First-principles data

Within PET-MAD-S 1.6 (machine-learned potential), SrRh2SiGe (space group I4mm, no. 107) is found to have a cell volume V of 186.6 Å³, a number of formula units Z of 2 and a volume per atom of 18.66 Å³.